Simulation summary

Formula  Symmetry  Functional  Remark  Result
Sc2GeSiO7  Cm, no. 8  MACE-MPA-0+D3(BJ) (machine-learned potential)  -  cell volume V 266.8 Å³; number of atoms in the cell 22
YMg2Al9  R-3m, no. 166  r²SCAN  -  cell volume V (hexagonal axes) 670.0 Å³; number of atoms in the cell 36
ordered HgTe0.5S0.5  I-42d, no. 122  r²SCAN+rVV10  -  cell volume V 477.8 Å³; number of atoms in the cell 16; volume per atom 29.86 Å³
Gd3Pt4Ge4  I-43m, no. 217  PBE+U  -  cell volume V (22 atoms) 464.9 Å³
ScAlCO  P63mc  PET-MAD-S 1.6 (machine-learned potential)  -  cell volume V (Z = 2) 92.81 Å³; volume per atom 11.60 Å³
Hf4SeS  P-6m2, no. 187  PET-MAD-S 1.6 (machine-learned potential)  -  cell volume V 120.6 Å³; number of formula units Z 1
NiCuSnSb  Pmma  r²SCAN  -  cell volume V 143.8 Å³; number of formula units Z 2
Cu5FeSc6O13  P-6m2, no. 187  r²SCAN+U  -  cell volume V 313.0 Å³; number of atoms in the cell 25
Co2MnAl  P4/mmm, no. 123  r²SCAN  -  cell volume V 46.60 Å³; number of formula units Z 1
Ba2Ca2Ag4As3P  Cm, no. 8  r²SCAN  -  cell volume V (24 atoms) 587.6 Å³
Hf3Zr3PdSb2  P-62m, no. 189  GGA-PBEsol  -  cell volume V 188.5 Å³; number of atoms in the cell 9; volume per atom 20.94 Å³
Rb2BaPtO4  I-4m2, no. 119  HSE  -  cell volume V (Z = 2) 299.9 Å³
TaV2SiC4  P3m1, no. 156  DFT-LDA  -  cell volume V 91.39 Å³; number of atoms in the cell 8; volume per atom 11.42 Å³
Bi3Te  Pmm2, no. 25  r²SCAN+rVV10  -  cell volume V 134.9 Å³; number of formula units Z 1
spinel CdIn2Se4  Fd-3m  HSE  -  cell volume V (Z = 8) 1494 Å³
Heusler TiRu2Sn  Fm-3m, no. 225  SOGGA11  -  cell volume V (Z = 4) 252.1 Å³
RbNa2NiO3  Pmmn, no. 59  PBE+U  -  cell volume V (14 atoms) 239.8 Å³
Na3VS3Se  R3m, no. 160  r²SCAN  -  cell volume V (hexagonal axes, 24 atoms) 967.7 Å³
antifluorite rubidium telluride  -  GGA-PBEsol  -  cell volume V 599.2 Å³; number of atoms in the cell 12
Ca2GaSn  P4/mmm, no. 123  PET-OMat-S (machine-learned potential)  -  cell volume V (4 atoms) 107.8 Å³
Heusler Fe2MnSi  -  r²SCAN  -  cell volume V 172.3 Å³; number of atoms in the cell 16
AgMgF5  C2/c  r²SCAN  -  cell volume V 373.8 Å³; number of formula units Z 4; volume per atom 13.35 Å³
Sc3AgIn2  P-3m1  PET-OMat-S (machine-learned potential)  -  cell volume V 263.8 Å³; number of atoms in the cell 12; volume per atom 21.98 Å³
CuAl2-type iron distannide  -  PET-OMat-S (machine-learned potential)  not the ground state  cell volume V 230.4 Å³; number of atoms in the cell 12; volume per atom 19.20 Å³